DFT results

| Crystal | Symmetry | Theory | Net magnetic moment [μB per formula unit] |
|---|---|---|---|
| Sc5Ga2Ge | #140 | DFT-r2SCAN | 0.81 |
| BaBAsO5 | P3121 | DFT-HSE06 | 0.00 |